{"compound": "Mn2Si", "space_group": "P-62m", "method": "r²SCAN", "resistivity times mean free path along worst axis [×10⁻¹⁶ Ω m²]": 33.7, "spin polarisation of current [%]": 29}
{"compound": "TiMo4Al", "space_group": "C2/m", "method": "r²SCAN", "volume [Å³/atom]": 15.6}
{"compound": "Mg5Pd6Sb", "space_group": "Cmmm", "method": "r²SCAN", "permittivity at 633 nm (ε1)": -7.4, "permittivity at 633 nm (ε2)": 7.8}
{"compound": "ScGe2 (scandium digermanide)", "space_group": "Cmcm", "method": "HSE12s", "lowest optical phonon at the zone centre (negative if imaginary) [cm⁻¹]": 87.83}